Computed values

Q: What does r²SCAN give for YInTeO6 (P-31c)?
A: The strongest infrared line is 497 cm-1, the strongest infrared line's intensity is 1701 km/mol, the total infrared intensity is 6731 km/mol and the highest polar longitudinal frequency is 726 cm-1.

Q: What does r²SCAN give for HP-Bi2O3 (P31c)?
A: The strongest infrared line is 215 cm-1, the strongest infrared line's intensity is 1128 km/mol, the total infrared intensity is 5478 km/mol and the highest polar longitudinal frequency is 612 cm-1.

Task: estimate the r²SCAN result for orthorhombic BiScO3 (Pnma).
Answer: strongest infrared line 287 cm-1, strongest infrared line's intensity 584 km/mol, total infrared intensity 5536 km/mol and highest polar longitudinal frequency 657 cm-1

Task: estimate the r²SCAN result for monoclinic Nb2TeO8 (C2/m).
Answer: strongest infrared line 744 cm-1, strongest infrared line's intensity 3746 km/mol, total infrared intensity 14379 km/mol and highest polar longitudinal frequency 952 cm-1